Crystal & Symmetry & Method & Result & experiment \\
\hline
Ba$_5$PdAg & P2$_1$/m, #11 & r²SCAN & convex hull distance ΔE$_{hull}$ 36 meV per atom; cohesive energy per atom 2.69 eV per atom; DOS(E$_F$) 0.61 per eV per atom; Sommerfeld parameter γ from the bare DOS at E$_F$ 10.15 mJ/(mol K²); mass per unit volume 4.41 g/cm³ & - \\
sillimanite (Al$_2$SiO$_5$) & - & r2SCAN, quasi-harmonic to first order, at constant pressure, with the electrons' part, if any & constant-pressure heat capacity C$_p$ at room temperature computed with the r2SCAN functional 124.0 J/(mol K) & heat capacity = 124.52 J/(mol K) (sillimanite, 298 K) \\
Sc3CuAl3Ge2 & P-62m & r²SCAN & convex hull distance ΔE$_{hull}$ 0.0 meV per atom; cohesive energy per atom 4.52 eV per atom; DOS(E$_F$) 0.43 per eV per atom; Sommerfeld parameter γ from the bare DOS at E$_F$ 9.00 mJ/(mol K²); mass per unit volume 4.56 g/cm³ & - \\
Hf$_2$Ni$_5$P$_3$ & Cmc2$_1$, #36 & r²SCAN & convex hull distance ΔE$_{hull}$ 79 meV per atom; cohesive energy per atom 5.45 eV per atom; DOS(E$_F$) 0.40 per eV per atom; Sommerfeld parameter γ from the bare DOS at E$_F$ 9.4 mJ/(mol K²); mass per unit volume 9.74 g/cm³; ΔH$_f$ (incl. SOC) -0.837 eV per atom & - \\
LaCr$_2$P$_2$ & I4/mmm, #139 & PBEsol+DMFT & electronic specific heat coefficient C$_{el}$/T 32.405 mJ/(mol K²) & - \\
LaCuZn & C2/m & r²SCAN & convex hull distance ΔE$_{hull}$ 12 meV per atom; cohesive energy per atom 3.38 eV per atom; DOS(E$_F$) 0.54 per eV per atom; Sommerfeld parameter γ from the bare DOS at E$_F$ 3.78 mJ/(mol K²); mass per unit volume 7.13 g/cm³ & - \\
InGa$_3$Sn$_3$ & P6$_3$/m, #176 & r²SCAN & convex hull distance ΔE$_{hull}$ 196 meV per atom; cohesive energy per atom 2.76 eV per atom; DOS(E$_F$) 0.48 per eV per atom; Sommerfeld parameter γ from the bare DOS at E$_F$ 7.91 mJ/(mol K²); mass per unit volume 6.85 g/cm³; ΔH$_f$ (incl. SOC) 0.198 eV per atom & - \\
NaTl2U3Se8 & R3m & r2SCAN+rVV10 & convex hull distance ΔE$_{hull}$ 81 meV per atom; cohesive energy per atom 4.43 eV per atom; DOS(E$_F$) 0.13 per eV per atom; Sommerfeld parameter γ from the bare DOS at E$_F$ 4.3 mJ/(mol K²); mass per unit volume 6.34 g/cm³; ΔH$_f$ (incl. SOC) -1.177 eV per atom & - \\
La$_6$MgRu$_2$ & C2/m, #12 & r²SCAN & convex hull distance ΔE$_{hull}$ 29 meV per atom; cohesive energy per atom 4.44 eV per atom; DOS(E$_F$) 0.61 per eV per atom; Sommerfeld parameter γ from the bare DOS at E$_F$ 12.87 mJ/(mol K²); mass per unit volume 6.60 g/cm³ & - \\
Ba2Pd6InSb & R-3m & r²SCAN & convex hull distance ΔE$_{hull}$ 80 meV per atom; cohesive energy per atom 3.99 eV per atom; DOS(E$_F$) 0.22 per eV per atom; Sommerfeld parameter γ from the bare DOS at E$_F$ 5.1 mJ/(mol K²); mass per unit volume 7.73 g/cm³; ΔH$_f$ (incl. SOC) -0.620 eV per atom & - \\
Cu$_2$Cr$_3$TaS$_8$ & Pm, #6 & r²SCAN & convex hull distance ΔE$_{hull}$ 82 meV per atom; cohesive energy per atom 4.45 eV per atom; DOS(E$_F$) 0.17 per eV per atom; Sommerfeld parameter γ from the bare DOS at E$_F$ 5.7 mJ/(mol K²); mass per unit volume 4.76 g/cm³; ΔH$_f$ (incl. SOC) -0.889 eV per atom & - \\
TlPbIn$_2$Br$_6$ & R3, #146 & r2SCAN+rVV10 & convex hull distance ΔE$_{hull}$ 113 meV per atom; cohesive energy per atom 2.80 eV per atom; DOS(E$_F$) 0.14 per eV per atom; Sommerfeld parameter γ from the bare DOS at E$_F$ 3.3 mJ/(mol K²); mass per unit volume 5.11 g/cm³; ΔH$_f$ (incl. SOC) -0.785 eV per atom & - \\
MgCu6Ge2 & P4/mmm & r²SCAN & convex hull distance ΔE$_{hull}$ 100 meV per atom; cohesive energy per atom 3.62 eV per atom; DOS(E$_F$) 0.28 per eV per atom; Sommerfeld parameter γ from the bare DOS at E$_F$ 5.94 mJ/(mol K²); mass per unit volume 7.20 g/cm³ & - \\
BaAlSi$_5$O$_2$N$_7$ & P1, #1 & a learned potential, quasi-harmonic to first order, at constant pressure, without any electrons' part, on a structure that the potential relaxed and DFT didn't & constant-pressure heat capacity at room temperature from a machine-learning potential 234 J/(mol K) & - \\
Ni3P2 & P-4m2 & PBEsol+DMFT & electronic specific heat coefficient C$_{el}$/T 9.435 mJ/(mol K²) & - \\
Au8Si & I4/mmm & r²SCAN & convex hull distance ΔE$_{hull}$ 116 meV per atom; cohesive energy per atom 3.46 eV per atom; DOS(E$_F$) 0.33 per eV per atom; Sommerfeld parameter γ from the bare DOS at E$_F$ 6.93 mJ/(mol K²); mass per unit volume 17.13 g/cm³; ΔH$_f$ (incl. SOC) 0.102 eV per atom & - \\